DFT results

r²SCAN predicts that Ta12Os8C11 (P-3) has a net moment of 0.00 μB/formula unit. r²SCAN gives NaMn2SnF9 (C2/c) (remark: another spin order may be lower) a net moment of 8.01 μB/formula unit. r²SCAN predicts that Ca2LaAu (Pmn21) has a net moment of 0.39 μB/formula unit. OFR2 predicts that MnPt3 (P63/mmc) has a net moment of 4.40 μB/formula unit.